Simulation summary

Calculations on yttrium titanium carbide (YTi2C2) (space group P-3m1) with DFT (r2SCAN) yield a net magnetic moment of 0.00 μB/formula unit.
With DFT (LDA), we obtain for S2SeSnTeV (space group Cm) (remark: another spin order may be lower) a net magnetic moment of 0.91 μB/formula unit.